## Ca2ScO3 [Immm], interstitial Si
r2SCAN results
V(host + one Si atom) − V(host): 37.6 Å^3
net cell magnetic moment change ΔM for one added Si atom: 0.00 Bohr magnetons